Calculated properties

formula; symmetry; case; theory; remark; result
CrPt12Cu3; P4/mmm; -; DFT (r2SCAN); -; "elastic constant (C11) 323 GPa; elastic constant (C12) 200 GPa; elastic constant (C13) 206 GPa; elastic constant (C33) 317 GPa; elastic constant (C44) 102 GPa; elastic constant (C66) 99.5 GPa"
Ba2YAlSe5; P-1, triclinic; electron trapped by its own lattice distortion; r²SCAN+rVV10; no self-trapped carrier was found; trapping energy 0.00 eV
La2MgPd4Ga3; P-4m2, tetragonal; -; DFT (r2SCAN); -; "interband ε2 (3 eV) 7.0; interband ε2 (5 eV) 5.8"
SrLa2GeN; P4/mmm, tetragonal; -; r²SCAN+rVV10; -; "elastic constant (C11) 154 GPa; elastic constant (C12) 39.7 GPa; elastic constant (C13) 29.4 GPa; elastic constant (C33) 126 GPa; elastic constant (C44) 37.2 GPa; elastic constant (C66) 38.9 GPa"
graphite (C); P63/mmc; Al substituting for C (site 1 of 2), 1 in 48; r²SCAN+rVV10; doubtful: the cell's symmetry or starting geometry may have kept it from a lower structure; "lattice constant a 2.493 Å; lattice constant c 6.663 Å; mean distance from the doped site to its 3 nearest neighbours 1.725 Å; change in volume per atom 3.602 %"
melt-quenched amorphous Fe62P23Si15; -; -; DFT (r2SCAN); a learned potential made the glass; "density 6.498 g/cm³; mean coordination 11.095; mean bond length 2.521 Å; formation energy -0.136 eV/atom"
ZrNb2W; P4/mmm, tetragonal; -; DFT (r2SCAN); -; states at the Fermi level 1.36 per eV per atom
ordered Ge1.5Si1.5N4; P-6, hexagonal; -; GAM; -; bulk modulus 197 GPa
La3ScTi5Ga6; F222; -; DFT (PBEsol); -; formation energy -0.39 eV/atom
MgSnO3; I4/mcm; holes; HSE06 with spin–orbit coupling; -; "highest power factor over relaxation time (300 K) 63 ×10¹⁰ W/(m K² s); highest power factor over relaxation time (600 K) 80 ×10¹⁰ W/(m K² s); highest power factor over relaxation time (900 K) 78 ×10¹⁰ W/(m K² s)"
BaAl4S7; Pmn21, orthorhombic; hole carriers; HSE06 with spin–orbit coupling; -; "Seebeck coefficient at 300 K (doping 1e+18 per cm³) 614 μV/K; Seebeck coefficient at 300 K (doping 1e+19 per cm³) 415 μV/K; Seebeck coefficient at 300 K (doping 1e+20 per cm³) 218 μV/K; Seebeck coefficient at 300 K (doping 1e+21 per cm³) 46 μV/K"
KSrCrCl6; P-31c, trigonal; -; r²SCAN+U+rVV10; -; "hole mass (in the ab plane) 12 m_e; hole mass (along c) 5.2 m_e"
B2 NiIn; -; -; DFT (r2SCAN); -; "wavelength (dip in reflectance) 420 nm; reflectance (dip in reflectance) 29 %"
Ba3Gd4O9; R3; -; DFT (r2SCAN); -; net magnetic moment 0.00 μB/atom
MnCo5Al6; Cmmm, orthorhombic; -; DFT (r2SCAN); -; net magnetic moment 0.14 μB/atom
CaZn3Ga2; C2/m, monoclinic; -; DFT (r2SCAN); -; states at the Fermi level 0.28 per eV per atom
Y2SiO4(CO3); P-1, triclinic; -; DFT (r2SCAN); -; "elastic constant (C11) 261 GPa; elastic constant (C12) 67.2 GPa; elastic constant (C13) 86.8 GPa; elastic constant (C22) 255 GPa; elastic constant (C23) 89.0 GPa; elastic constant (C33) 242 GPa"
Na4PtSc3O8; C2/m, monoclinic; -; DFT (r2SCAN); -; formation energy -2.56 eV/atom
PuBr2; P63mc; -; r²SCAN+rVV10; -; volume 30.5 Å³/atom
Dy2SiO4Se; Pbcm, orthorhombic; -; hybrid DFT (HSE06); -; "electronic permittivity 4.61; refractive index 2.15; birefringence 0.021; reflectance below the gap 0.133; electronic polarisability 14.6 Å³ per formula unit"
TmPdZn; Pnma, orthorhombic; -; DFT (r2SCAN); -; "width of hyperbolic range 0.00 eV; mean interband ε2 from 800 to 2500 nm 39"
silver hexafluorotitanate; P42/mnm, tetragonal; hole carriers; HSE06 with spin–orbit coupling; The holes are so heavy that they may hop rather than move in bands, which the calculation assumes; "Seebeck coefficient at 600 K (doping 1e+18 per cm³) 865 μV/K; Seebeck coefficient at 600 K (doping 1e+19 per cm³) 666 μV/K; Seebeck coefficient at 600 K (doping 1e+20 per cm³) 468 μV/K; Seebeck coefficient at 600 K (doping 1e+21 per cm³) 270 μV/K"
Nb8Ru; I4/mmm; 99Ru Mössbauer spectrum; DFT (r2SCAN); -; "isomer shift against Ru metal (Ru) 0.03 mm/s; quadrupole coupling (Ru) 0.54 mm/s; field gradient Vzz (Ru) 6.96 ×10²¹ V/m²; field gradient's asymmetry (Ru) 0.00"
orthorhombic ZrSi(010) on top of cubic Cu(100); -; -; r²SCAN+rVV10; -; "work of separation 2.98 J/m²; shortest distance across 2.21 Å; contact potential -0.0354 eV"